With DFT (r2SCAN), we obtain for SrLaPd2Ge4 (Amm2) a N(EF) of 0.38 per eV per atom.

Calculations on Pb4RaS5 (No. 71) with r2SCAN+rVV10 yield a shortest Pb–S bond length of 2.92 Å and a shortest Ra–S bond length of 3.05 Å.